Calculated properties

Formula; Symmetry; Method; Result
Al5N4P; I-4m2; r2SCAN-L; "volume of the conventional unit cell (Z = 2) 239.0 Å³; volume per atom 11.95 Å³"
ordered Hf0.5Zr0.5O2; P-4m2; GGA-PBEsol; cell volume V (6 atoms) 65.59 Å³
Sr2Al7 intermetallic; P-3m1; r²SCAN; "cell volume 197.0 Å³; number of atoms in the cell 9"
BaSr7Mn2Ti6O24; Amm2; r2SCAN+U; "cell volume V 945.6 Å³; number of atoms in the cell 80; volume per atom 11.82 Å³"
In7PAs6; R3; GFN1-xTB (tight binding); unit cell volume (hexagonal axes, 42 atoms) 1170 Å³
manganese gallium molybdenum oxide MnGaMoO6; P42nm; r2SCAN+U; "unit cell volume 182.5 Å³; number of formula units Z 2; volume per atom 10.14 Å³"
IrNiAg5 intermetallic; Cm; HSE; "volume of the conventional unit cell 223.2 Å³; number of atoms in the cell 14"
chromium molybdenum manganese silicide CrMo2Mn6Si3; C2/m; GGA-PBEsol; cell volume V (24 atoms) 273.1 Å³